1. cubic ordered GaSb0.25As0.75 (P-43m, cubic), interstitial As (As_i) diffusion, path: the easiest that leads in all three directions: r2SCAN+rVV10 on a learned potential's paths migration barrier in all three directions 0.62 eV